trigonal CoGe4 (P3121) / r²SCAN / field gradient Vzz (Co) -1.67 ×10²¹ V/m² / field gradient's asymmetry (Co) 0.73 / quadrupole coupling size (Co) 16.9 MHz / highest NQR line (Co) 3.43 MHz
orthorhombic AlSiY2 (Amm2) / GGA-PBEsol / volume 22.8 Å³/atom
Zr2TiAl3 (P63/mmc) / r²SCAN / reflectance (450 nm) 54 % / reflectance (550 nm) 51 % / reflectance (633 nm) 52 % / reflectance (650 nm) 54 %
tetragonal AcN4PZn2 (I-42m) / r²SCAN / electrons per atom (filled shells, Zn 3d) 9.9 / band centre from the valence band top (filled shells, Zn 3d) -6.54 eV / electrons per atom (filled shells, Ac 6d) 1.6 / band centre from the valence band top (filled shells, Ac 6d) -3.75 eV / electrons per atom (filled shells, Ac 5f) 0.5 / band centre from the valence band top (filled shells, Ac 5f) -3.24 eV
K2PdS2 (Immm) / r²SCAN / rms displacement along one axis at 0 K (K) 0.063 Å / rms displacement along one axis at 0 K (Pd) 0.039 Å / rms displacement along one axis at 0 K (S) 0.055 Å
rhombohedral H6Li3MnNa (R-3m) / r²SCAN / field gradient Vzz (H) 0.65 ×10²¹ V/m² / field gradient's asymmetry (H) 0.04 / quadrupole coupling size (H) 0.045 MHz / highest NQR line (H) 0.034 MHz
hexagonal Mo3RbS3 (P63/m) / r²SCAN / nearest neighbours (Mo–S) 2.49 Å / nearest neighbours (Rb–S) 3.51 Å
monoclinic AlBaF6Li (P21/c) / r²SCAN / net magnetic moment 0.00 μB/atom
orthorhombic CaMgSn (Pnma) / r²SCAN / mean phonon frequency 151 cm-1 / Debye temperature of the mean phonon frequency 290 K / widest phonon gap 8 cm-1 / zero point energy 28.1 meV/atom / isochoric specific heat at 298 K 0.389 J/(g K)
monoclinic Ga2Te3 (gallium(III) telluride) (Cc) / PET-OMAD-S (machine-learned potential) / shear modulus (Hill average) 19.46 GPa / Young's modulus (Hill average) 47.02 GPa / Poisson's ratio (Hill average) 0.208 / longitudinal speed of sound in a polycrystal 3.047 km/s / transverse speed of sound in a polycrystal 1.850 km/s / elastic Debye temperature 194.8 K; vs lab value: Ga2Te3 (zinc-blende, F-43m): Debye temperature 245 K (polycrystal, from elastic constants, sound velocities)
AlN (F-43m) / r²SCAN / largest coupling of a longitudinal thickness vibration 1.0 % / largest longitudinal piezoelectric strain coefficient 1.5 pC/N / largest longitudinal piezoelectric stress coefficient 0.59 C/m² / largest transverse coefficient e31,f of a clamped film 0.51 C/m² / largest longitudinal piezoelectric voltage coefficient 20.7 mV m/N / largest harvesting figure e31,f²/ε 3.7 GPa
Sr2NdSbO6 (P21/c) / r²SCAN / mean Bader charge (Sr) 1.62 e / mean Bader charge (Nd) 2.18 e / mean Bader charge (Sb) 3.04 e / mean Bader charge (O) -1.41 e
trigonal O6RuTeTl (P312) / r²SCAN / electrons per atom (filled shells, Tl 6s) 1.9 / band centre from the valence band top (filled shells, Tl 6s) -2.29 eV / electrons per atom (filled shells, Tl 6p) 0.4 / band centre from the valence band top (filled shells, Tl 6p) -3.26 eV / electrons per atom (filled shells, Ru 4d) 5.6 / band centre from the valence band top (filled shells, Ru 4d) -4.16 eV
trigonal CaCu2ScSi2 (P-3m1) / MACE-MPA-0 (machine-learned potential) / lowest optical phonon at the zone centre (negative if imaginary) 81.89 cm⁻¹
monoclinic hafnium oxide (P21/c), Si_Hf-V_O / HSE / transition level above valence band (+2/0) 4.01 eV / transition level below conduction band (+2/0) 1.68 eV / transition level above valence band (0/-1) 4.55 eV / transition level below conduction band (0/-1) 1.14 eV / transition level above valence band (-1/-2) 5.20 eV / transition level below conduction band (-1/-2) 0.49 eV
molybdenite (molybdenum disulfide) (P63/mmc), K_Mo / HSE / transition level above valence band (0/-1) 0.36 eV / transition level below conduction band (0/-1) 1.09 eV / transition level above valence band (-1/-2) 0.70 eV / transition level below conduction band (-1/-2) 0.75 eV
orthorhombic Bi2MgRh2 (Pmmn) / r²SCAN / formation energy -0.26 eV/atom
orthorhombic Ca2MnO3 (Immm), +2.4% uniaxial strain along [010] / DFT-LDA / largest spin moment on one atom 4.285 μB
rhombohedral SrHfO3 (strontium hafnate) (R-3), at 300 K / r²SCAN / lattice thermal conductivity within one 100 nm grain (a) 4.9 W/(m K) / lattice thermal conductivity within one 100 nm grain (b) 4.9 W/(m K) / lattice thermal conductivity within one 100 nm grain (c) 3.2 W/(m K)
cubic H6Na2Ni (Fm-3m) / r2SCANh / net magnetic moment 0.00 μB/atom
monoclinic BaF8K2Pb (P2/m) / HSE / calculated band gap 4.02 eV
amorphous Si82H18 at 2.229 g/cm³ / r2SCAN+rVV10 (remark: a learned potential made the glass) / electronic dielectric constant 14.4 / static dielectric constant 15.8
hexagonal AgBaBi (P-6m2) / r2SCAN+rVV10 / states at the Fermi level 0.025 per eV per atom
trigonal selenium (P3121) / r2SCAN+rVV10 and r2SCAN (remark: signs depend on the cell's orientation) / piezoelectric strain coefficient (d11) -63.6 pC/N / piezoelectric strain coefficient (d14) 45.4 pC/N; vs lab value: piezoelectric coefficient d14 25 pC/N (trigonal, single crystal, resonance and wave methods)